Na(110)/Ti5Si3(10−10) interface
functional: r2SCAN+rVV10
interfacial work of separation: 1.23 J m⁻²
work of adhesion (limited to the metal's work of cohesion): 0.53 J m⁻²
Young's contact angle: 0 degrees
interfacial separation: 2.39 angstrom